Formula; Symmetry; Method; Result
CuInSn; P4/nmm, #129; N12; cell volume (Z = 2) 127.8 Å³
SrZrN2; R-3m; r2SCAN+rVV10; "cell volume (hexagonal axes) 173.5 Å³; number of formula units Z 3; volume per atom 14.46 Å³"
ordered Ge0.5Si0.5TiSb; P-4m2, #115; optB86b-vdW; "cell volume 110.5 Å³; number of atoms in the cell 6; volume per atom 18.42 Å³"
tantalum oxide triiodide (TaOI3); P2_1/m, #11; r2SCAN+rVV10; "cell volume 342.4 Å³; number of formula units Z 2; volume per atom 34.24 Å³"
HfNbO4; P2_1/c, #14; DFT (PBE); "cell volume 149.1 Å³; number of formula units Z 2"
CaLa3ON3; I-43m, #217; r2SCAN+rVV10; "cell volume (Z = 8) 1117 Å³; volume per atom 17.45 Å³"
Sr6In2Ga; Fmmm, #69; r2SCAN meta-GGA; "cell volume 1432 Å³; number of formula units Z 4"
PtZnGe; P4_2/mmc, #131; DFT (PBEsol); cell volume (Z = 4) 205.4 Å³
LuGa3(NO2)4(NO3)16; I-4, #82; HSE06+D3; "cell volume (Z = 2) 2131 Å³; volume per atom 13.32 Å³"
LiAg3Ti2Se6; P31m, #157; r2SCAN+rVV10; "cell volume 260.9 Å³; number of formula units Z 1"
ZrCoZnIn; F-43m, #216; PET-OMat-S (machine-learned potential); "cell volume (Z = 4) 264.6 Å³; volume per atom 16.54 Å³"
ScMo2Al4; I4/mmm, #139; r2SCAN meta-GGA; "cell volume 231.0 Å³; number of formula units Z 2; volume per atom 16.50 Å³"